a-Si–B–O–N (30.5 at.% Si, 8.6 at.% B, 34.7 at.% O and 26.2 at.% N)
functional: r2SCAN+rVV10
remark: a learned potential made the glass
electronic dielectric constant: 2.92
static dielectric constant: 5.60

FeIr4 (C2/m)
functional: PBEsol
transverse speed of sound in a polycrystal: 3.114 km/s
elastic Debye temperature: 432.2 K